compound, space group, system, functional, "electronic band gap used (HSE06 hybrid functional, spin-orbit effects included) [eV]"
FeAsP, Pmn2₁, "temperature: 900, bands: hse06, carriers: holes, doping: 19", r2SCAN's bands fitted to HSE06's (with spin-orbit coupling), 1.37
K2InGaSn4, Cc, "temperature: 600, bands: hse06, carriers: holes, doping: 19", r2SCAN's bands fitted to HSE06's (with spin-orbit coupling), 0.77
indium monotelluride, P6₃/mmc, -, r2SCAN's bands fitted to HSE06's (with spin-orbit coupling), 0.70
ordered K₀.₅Na₀.₅GaBiSb₃, Pmn2₁, "temperature: 600, bands: hse06, carriers: electrons, doping: 19", r2SCAN's bands fitted to HSE06's (with spin-orbit coupling), 0.42
NaGaTe₂, I4/mcm, -, r2SCAN's bands fitted to HSE06's (with spin-orbit coupling), 0.83
Se₃S, P3₁21, "temperature: 600, bands: hse06, carriers: holes, doping: 19", r2SCAN's bands fitted to HSE06's (with spin-orbit coupling), 2.20
Ba₂SnTe₃, C2/c, -, r2SCAN's bands fitted to HSE06's (with spin-orbit coupling), 2.14
scheelite zirconium germanate, -, -, r2SCAN's bands fitted to HSE06's (with spin-orbit coupling), 5.82